r²SCAN run on LiTlCaF6 in P42nm finished: electrons per atom (filled shells, Tl 6s) = 0.6, band centre from the valence band top (filled shells, Tl 6s) = -4.25 eV, electrons per atom (filled shells, Tl 6p) = 0.5, band centre from the valence band top (filled shells, Tl 6p) = -2.14 eV, electrons per atom (filled shells, F 2p) = 5.7, band centre from the valence band top (filled shells, F 2p) = -1.14 eV
HSE06 run on HgAl2SnP4 in I-4, No. 82 finished: formation energy = -0.38 eV per atom
r2SCAN+rVV10 run on AsP in P3m1, No. 156 finished: interband ε2 (0.5 eV) = 0.00, interband ε2 (0.75 eV) = 0.00, interband ε2 (1 eV) = 0.00, interband ε2 (1.25 eV) = 0.00, interband ε2 (1.5 eV) = 0.01, interband ε2 (2 eV) = 3.3
r²SCAN run on BiCoS in P2_13, No. 198 finished: elastic constant (C11) = 232 GPa, elastic constant (C12) = 48.4 GPa, elastic constant (C44) = 68.3 GPa